DFT results

CdCrF6 [R-3]
functional: r2SCAN+U
modulus of rigidity: 17.6 GPa
Young modulus: 42.4 GPa
negative ratio of transverse to axial strain: 0.20
D_calc: 4.34 g cm⁻³
hydrostatic bulk modulus: 21.4 GPa
elastic anisotropy (universal index): 5.1

calcium digermanide [P-3m1]
functional: r²SCAN
elastic modulus c11: 118 GPa
elastic modulus c12: 29.6 GPa
elastic modulus c13: 28.3 GPa
elastic modulus c33: 106 GPa
elastic modulus c44: 42.5 GPa
elastic modulus c14: -7.2 GPa